DFT results

Q: What does r2SCAN meta-GGA give for ordered Na₀.₅Li₀.₅HgF₃ [R-3]?
A: The cell volume (hexagonal axes) is 381.9 Å³, the number of atoms in the cell is 30 and the volume per atom is 12.73 Å³.

Q: What does DFT (PBEsol) give for anti-ReO3 Cu₃N?
A: The cell volume (Z = 1) is 53.35 Å³.

Q: What does PET-MAD-S 1.6 (machine-learned potential) give for Hf₃SiO₈ [Pmm2]?
A: The volume of the unit cell is 129.9 Å³ and the number of atoms in the cell is 12.

Q: What does PET-OMat-S (machine-learned potential) give for GaInSb₂ [P3m1]?
A: The unit-cell volume is 133.4 Å³ and the number of formula units Z is 1.

Task: estimate the r2SCAN meta-GGA result for Co₂NiPd₂Si₁₀ [Immm].
Answer: volume of the conventional unit cell (30 atoms) 414.4 Å³ and volume per atom 13.81 Å³

Task: estimate the r2SCAN meta-GGA result for SnSi₅ [I-4m2].
Answer: unit cell volume 267.1 Å³, number of formula units Z 2 and volume per atom 22.26 Å³

Task: estimate the r2SCAN+rVV10 result for NiTiF₈ [C2/m].
Answer: volume of the conventional unit cell (Z = 2) 226.6 Å³

Q: What does r2SCAN meta-GGA give for Ti₅Co₆Pd [Cmmm]?
A: The unit-cell volume is 314.9 Å³ and the number of formula units Z is 2.